First-principles data

When Rh3CuIn4 [#123] is calculated with DFT-HSE06, the volume of the conventional unit cell (Z = 1) is 131.8 Å³.

When Hf4CN2 [#119] is calculated with DFT-HSE06, the volume of the conventional unit cell (14 atoms) is 189.8 Å³.

We ran DFT-HSE06 on NiGe [#191] and found that its volume of the conventional unit cell is 82.87 Å³, its number of formula units Z is 3 and its volume per atom is 13.81 Å³.

We ran PET-OMat-S (machine-learned potential) on Al4P2AsSb [#25] and found that its volume of the conventional unit cell is 188.8 Å³, its number of formula units Z is 1 and its volume per atom is 23.60 Å³.

We ran PET-MAD-S 1.6 (machine-learned potential) on CdZnO2 [#141] and found that its volume of the conventional unit cell is 183.2 Å³ and its number of atoms in the cell is 16.

We ran DFT (LDA) on NbRuCu4 [#216] and found that its volume of the conventional unit cell is 291.3 Å³ and its number of formula units Z is 4.

We ran PET-OMat-S (machine-learned potential) on In7N2P4As [#160] and found that its volume of the conventional unit cell (hexagonal axes, Z = 3) is 997.6 Å³.

We ran DFT-PBEsol on TiTaNbC3 [#156] and found that its volume of the conventional unit cell is 63.79 Å³ and its number of atoms in the cell is 6.

When U2Co3Al [#194] is calculated with DFT-r2SCAN, the volume of the conventional unit cell is 170.5 Å³, the number of formula units Z is 2 and the volume per atom is 14.20 Å³.

We ran r2SCAN+rVV10 on C4H7NO4 [#4] and found that its volume of the conventional unit cell (Z = 2) is 253.1 Å³.

We ran Stillinger-Weber (force field) on Hg5ZnS3Se3 [P3m1] and found that its volume of the conventional unit cell (12 atoms) is 308.1 Å³.

When Ce2ScB6C3 [#191] is calculated with DFT-r2SCAN, the volume of the conventional unit cell is 132.1 Å³ and the number of formula units Z is 1.